[PET-MAD-S 1.6 (machine-learned potential)] AlBP2 (P3m1): unit cell volume = 63.75 Å³, number of atoms in the cell = 4
[r²SCAN] chalcopyrite AlGaN2: unit cell volume = 174.2 Å³, number of formula units Z = 4
[r²SCAN] VHf2BaN5 (Immm): cell volume V = 224.1 Å³, number of atoms in the cell = 18
[r²SCAN] Al4La3SrO12 (P4/mmm): volume of the conventional unit cell (20 atoms) = 218.0 Å³, volume per atom = 10.90 Å³
[SCAN+rVV10] C3H9ClSn (P21/m): volume of the conventional unit cell = 313.6 Å³, number of atoms in the cell = 28
[r²SCAN] PdIr2CoLa6 (R3): unit cell volume (hexagonal axes) = 887.4 Å³, number of atoms in the cell = 30
[r²SCAN] TmKO2 (R-3m): volume of the conventional unit cell (hexagonal axes) = 183.8 Å³, number of atoms in the cell = 12
[MACE-MPA-0 (machine-learned potential)] Mn7Co2Fe3 (P-4m2): unit cell volume (12 atoms) = 129.7 Å³